Simulation summary

When R-3c LaAlO3(01-12) on Fm-3m MgSe(100) is calculated with r2SCAN+rVV10, the d_min (film–substrate) is 1.96 Å. When tetragonal MoSi2(110) grown on InSe(0001) (P-6m2) is calculated with r2SCAN+rVV10, the d_min (film–substrate) is 2.61 Å and the interface dipole barrier is -0.23 eV. When cubic ZnGa2O4(100) grown on cubic SrS(100) is calculated with r2SCAN+rVV10, the d_min (film–substrate) is 2.36 Å and the interface dipole barrier is 1.83 eV. When orthorhombic TiSi(210) grown on scheelite ZrGeO4(001) is calculated with r2SCAN+rVV10, the d_min (film–substrate) is 1.99 Å and the interface dipole barrier is 0.26 eV. We ran r2SCAN+rVV10 on P6422 TaSi2(10-11) on P6222 NbSi2(10-11) and found that its d_min (film–substrate) is 2.55 Å and its Φ(TaSi2) − Φ(NbSi2) is -0.434 eV. We ran r2SCAN+rVV10 on I41/amd YSi2(101) on Pbcn MgTe2O5(010) and found that its d_min (film–substrate) is 1.85 Å and its interface dipole barrier is -0.33 eV. When orthorhombic RuB2(110) grown on trigonal CaZn2As2(10-11) is calculated with r2SCAN+rVV10, the d_min (film–substrate) is 2.26 Å and the interface dipole barrier is 2.18 eV. When cubic Laves phase MgCu2(110) grown on rhombohedral Sr2NI(0001) is calculated with r2SCAN+rVV10, the d_min (film–substrate) is 2.65 Å and the interface dipole barrier is 0.17 eV. When body-centered cubic Mo(110) grown on hexagonal AlN(11-20) is calculated with r2SCAN+rVV10, the d_min (film–substrate) is 2.10 Å and the interface dipole barrier is 0.863 eV. When P-62m Pd2Si(0001) on Pbam Ca2SnO4(010) is calculated with r2SCAN+rVV10, the d_min (film–substrate) is 1.63 Å and the interface dipole barrier is -0.461 eV. When rhombohedral PdCoO2(01-15) grown on rhombohedral InSe(0001) is calculated with r2SCAN+rVV10, the d_min (film–substrate) is 2.38 Å and the interface dipole barrier is -0.35 eV. When cubic NiAl(111) grown on orthorhombic Sr2Si(100) is calculated with r2SCAN+rVV10, the d_min (film–substrate) is 2.34 Å and the interface dipole barrier is 2.48 eV.